[r²SCAN+rVV10] K2In2Te3 [C2/m]: electron DOS effective mass = 0.25 m₀, electron effective density of states (Nc) at 300 K = 3.2e+18 cm^-3, energy separation to the next conduction band = 1.05 eV, hole effective mass = 0.80 m₀, mh* (DOS) = 1.3 m₀, effective DOS Nv (T = 300 K) = 3.9e+19 cm^-3
[DFT-r2SCAN] Rh7Si [Fm-3m]: formation energy = -0.21 eV/atom
[r²SCAN+U] NaUI4Br2 [C2]: energy above the convex hull = 46 meV per atom, mass density = 4.59 g cm⁻³
[DFT-PBEsol] zinc diphosphide [Pna21]: conduction-band effective mass = 0.49 m₀
[PBEsol+SOC] VAu [P21/m] (remark: doubtful): DOS near EF (about ±0.2 eV) = 0.815 states/eV per atom
[DFT-r2SCAN] GeIrO4 [P2/c]: mass density = 9.15 g cm⁻³, decomposition energy (negative if stable) = 136 meV per atom, cohesive energy = 4.98 eV/atom
[r²SCAN+U] RaCe2Mn2O7 [I4/mmm]: cerium site moment = 0.81 μB, manganese site moment = 3.60 μB
[PET-OMat-S (machine-learned potential)] La6In2N [Fm-3m]: bulk elastic modulus = 39 GPa
[r²SCAN+rVV10] C6H10O3N2·H2O [P1]: per-atom electron population of the occupied C(2p) states = 2.6, occupied C 2p band center relative to the valence band maximum = -5.15 eV, per-atom electron population of the occupied H(1s) states = 0.6, occupied H 1s band center relative to the valence band maximum = -5.55 eV, per-atom electron population of the occupied O(2p) states = 4.8, occupied O 2p band center relative to the valence band maximum = -3.10 eV
[PET-MAD-S 1.6 (machine-learned potential)] Mg2AuN [R3m]: lowest Γ-point phonon frequency excluding acoustic modes (imaginary reported as negative) = 85.56 cm-1
[rVV10] ordered Mo0.5W0.5ZrS4 [P3m1]: theoretical band gap = 0.00 eV
[DFT-r2SCAN] Zr2TiAgN [P4/mmm]: L* value = 76, colour parameter a* = 4, b* value = -2, colour coordinate C* (CIELAB) = 5